Computed values

| Compound | Symmetry | Case | Functional | Result |
|---|---|---|---|---|
| tetragonal MgTiIn₂ | P4/mmm | wavelength: 633, thickness: 10 | PBEsol | CIE 1976 colour parameter b* 1; CIE 1976 a,b chroma 2; solar absorptivity of a planar surface 46 %; visible light transmittance of a film 10 nm thick 22 %; spectral bandwidth of optical hyperbolicity 0.00 eV; reflectivity difference ΔR between polarisations at λ = 633 nm 8 points |
| tetragonal Ac₅GeTe₄ | I4/m | wavelength: 555, thickness: 200 | PBEsol | CIE 1976 colour parameter b* -5; CIE 1976 a,b chroma 5; solar absorptivity of a planar surface 61 %; visible light transmittance of a film 200 nm thick 1 %; spectral bandwidth of optical hyperbolicity 0.00 eV; reflectivity difference ΔR between polarisations at λ = 555 nm 1 points |